DFT results

Mg3NSb (space group Pm-3m), -1.6% biaxial strain in the (001) plane | r2SCAN | density 4.333 g/cm³ | mean distance to the nearest neighbour 2.324 Å | shortest distance from Sb to its first shell of neighbours 3.020 Å | longest distance from Sb to its first shell of neighbours 3.061 Å | strain normal to the (001) plane 1.061 %
ferroelectric LiO3Ta | r2SCAN | density 7.45 g/cm³ | energy above competing phases -38 meV/atom | cohesive energy 6.56 eV/atom [measured: density = 7.45 g/cm³ (3m, single crystal)]
BiSb (space group R3m, #160) | rev-vdW-DF2 | density 8.17 g/cm³ | states at Fermi level 0.04 per eV per atom [measured: BiSb (R-3m): density = 8.392 g/cm³ (284.15 K, specific gravity of Bi-Sb alloy)]
rocksalt MgSe, (001) plane strained biaxially by -1% | r2SCAN | density 4.265 g/cm³ | mean distance to the nearest neighbour 2.705 Å | shortest distance from Mg to its first shell of neighbours 2.705 Å | longest distance from Mg to its first shell of neighbours 2.749 Å | strain normal to the (001) plane 0.610 % [measured: unstrained MgSe (rock salt, Fm-3m): density = 4.2 g/cm³]
Ta6Ni7 (space group R-3m) | r2SCAN | density 14.02 g/cm³ | cohesive energy 6.44 eV/atom | states at Fermi level 0.771 per eV per atom
LiSeSi (space group P-3m1, #164) | r²SCAN+rVV10 | density 3.08 g/cm³ | energy above competing phases 129 meV/atom | cohesive energy 3.79 eV/atom
AlCuHgTe3 (space group C2221, #20) | r²SCAN+rVV10 | density 6.35 g/cm³ | energy above competing phases 9 meV/atom | cohesive energy 3.00 eV/atom
Al4In (space group R-3m, #166) | r2SCAN | density 4.05 g/cm³ | cohesive energy 3.32 eV/atom | states at Fermi level 0.41 per eV per atom
CaLuSSe (space group P4mm, #99) | PBEsol | density 6.314 g/cm³ | mean distance to the nearest neighbour 2.711 Å | lattice constant a 3.933 Å | lattice constant c 11.09 Å | mean distance from the Lu site to its 6 nearest neighbours 2.779 Å
CuTaF8 (space group P-1) | r²SCAN+rVV10 | density 5.01 g/cm³ | energy above competing phases 18 meV/atom | cohesive energy 4.71 eV/atom
Ca6Si2O (space group P21/c) | r²SCAN+rVV10 | density 2.35 g/cm³ | energy above competing phases 68 meV/atom | cohesive energy 3.91 eV/atom
ZnSnS2 (space group C2/m) | r2SCAN | density 4.968 g/cm³ | mean distance to the nearest neighbour 2.594 Å | lattice constant a 12.60 Å | lattice constant b 3.803 Å | lattice constant c 7.034 Å | β of the conventional cell 99.96 °
FeGe2Mg2Pd (space group P4/nmm, #129) | r2SCAN | density 5.79 g/cm³ | energy above competing phases 85 meV/atom | states at Fermi level 0.50 per eV per atom
amorphous Ge42Te58 | r²SCAN+rVV10 (remark: a learned potential made the glass) | density 5.574 g/cm³ | Young's modulus 28.922 GPa | mean coordination 2.820 | mean bond length 2.712 Å | formation energy 0.054 eV/atom
In4GaAl3P8 (space group I-4m2) | r2SCAN | density 3.879 g/cm³ | mean distance to the nearest neighbour 2.426 Å | lattice constant a 8.025 Å | lattice constant c 11.40 Å | mean distance from the P site to its 4 nearest neighbours 2.463 Å
Al5CuS8 thiospinel | r2SCAN | density 3.06 g/cm³ | energy above competing phases -11 meV/atom | cohesive energy 4.43 eV/atom [measured: Cu0.5Al2.5S4 (alloy, spinel, Fd-3m): density = 3.06 g/cm³ (X-ray density)]